Formula & Space group & Case & Method & Remark & Seebeck coefficient (1e+18 cm⁻³ doping, 900 K) [uV/K] & Seebeck coefficient (1e+19 cm⁻³ doping, 900 K) [uV/K] & Seebeck coefficient (1e+20 cm⁻³ doping, 900 K) [uV/K] & Seebeck coefficient (1e+21 cm⁻³ doping, 900 K) [uV/K] \\
\hline
RbY2CuS4 & Cmcm & holes & r2SCAN + spin-orbit coupling & The undoped crystal's own electrons and holes change the coefficient by 10 μV/K or more up to 10¹⁸ per cm³ at 900 K, and the second set's often at heavier doping and lower temperature too. Those values hang on the gap, and on giving electrons and holes the same relaxation time. r2SCAN usually makes a gap too narrow & 698 & 566 & 371 & 192 \\
AuInO2 & #166 & holes & r2SCAN + spin-orbit coupling & The undoped crystal's own electrons and holes change the coefficient by 10 μV/K or more up to 10¹⁸ per cm³ at 300 K, up to 10²⁰ at 600 K and up to 10²⁰ at 900 K, and the second set's often at heavier doping and lower temperature too. Those values hang on the gap, and on giving electrons and holes the same relaxation time. r2SCAN usually makes a gap too narrow. HSE06 gives these bands a gap of 0.95 eV & 14 & 35 & 205 & 216 \\